First-principles data

Within r²SCAN, glassy W$_{40}$Ni$_{25}$Si$_{10}$P$_{25}$ (remark: a learned potential made the glass) is found to have a states at Fermi level of 0.48 per eV per atom and a bare Sommerfeld coefficient of 1.3 ×10⁻⁴ k_B/K per atom.
Sm$_{3}$Ga$_{2}$ (space group I4/mcm, No. 140) was studied in r²SCAN, where its states at Fermi level equals 0.44 per eV per atom, its unenhanced Sommerfeld coefficient equals 5.15 mJ/(mol K²) and its density equals 7.37 g/cm³.
Within r²SCAN+U, BiCu$_{2}$F$_{8}$ (space group I222, No. 23) is found to have a states at Fermi level of 0.11 per eV per atom, an unenhanced Sommerfeld coefficient of 3.0 mJ/(mol K²), a density of 5.63 g/cm³ and a formation energy with spin-orbit coupling of -1.925 eV/atom.
Within r²SCAN, glassy W$_{70}$Si$_{20}$P$_{10}$ (remark: a learned potential made the glass) is found to have a states at Fermi level of 0.53 per eV per atom and a bare Sommerfeld coefficient of 1.4 ×10⁻⁴ k_B/K per atom.
glassy W$_{51}$Ti$_{49}$ was studied in r²SCAN (remark: a learned potential made the glass; some cells are partly ordered), where its states at Fermi level equals 0.94 per eV per atom and its bare Sommerfeld coefficient equals 2.6 ×10⁻⁴ k_B/K per atom.
Within r²SCAN+rVV10, Ho6CoTe2 (space group P-62m) is found to have a states at Fermi level of 0.82 per eV per atom, an unenhanced Sommerfeld coefficient of 17.46 mJ/(mol K²), a density of 9.47 g/cm³, a net moment without 4f moments of 2.06 μB per formula unit and a formation energy with spin-orbit coupling of -0.750 eV/atom.
Within r²SCAN, amorphous Zr55Ta25Si20 (remark: a learned potential made the glass) is found to have a states at Fermi level of 0.82 per eV per atom and a bare Sommerfeld coefficient of 2.3 ×10⁻⁴ k_B/K per atom.
glassy Ni$_{64}$Si$_{36}$ was studied in r²SCAN (remark: a learned potential made the glass; some cells are partly ordered), where its states at Fermi level equals 0.39 per eV per atom and its bare Sommerfeld coefficient equals 1.11 ×10⁻⁴ k_B/K per atom.